Computed values

compound	space group	functional	conventional cell volume [Å³]	number of atoms in the cell	volume per atom [Å³]
Sn₂RbBr₅	I4/mcm	PBE+D3	1019	32	31.84